First-principles data

We ran r2SCAN meta-GGA on Ho₂Ni₃Si₅ [Ibam] and found that its reflectance at 450 nm is 48 %, its reflectance at 550 nm is 48 %, its reflectance at 633 nm is 48 % and its reflectance at 650 nm is 49 %.
We ran r2SCAN meta-GGA on RuCuGa₂ [P4/mmm] and found that its reflectance at 450 nm is 43 %, its reflectance at 550 nm is 48 %, its reflectance at 633 nm is 54 % and its reflectance at 650 nm is 55 %.
We ran r2SCAN meta-GGA on SrNi2Rh [R-3m] and found that its reflectance at 450 nm is 53 %, its reflectance at 550 nm is 57 %, its reflectance at 633 nm is 59 % and its reflectance at 650 nm is 60 %.
We ran r2SCAN meta-GGA on Ca₃Mg₂Al₄ [C2/m] and found that its reflectance at 450 nm is 56 %, its reflectance at 550 nm is 59 %, its reflectance at 633 nm is 64 % and its reflectance at 650 nm is 65 %.